First-principles data

Cs3ErS3 [C2/m] was studied in r²SCAN+rVV10, where its formation energy equals -1.74 eV per atom.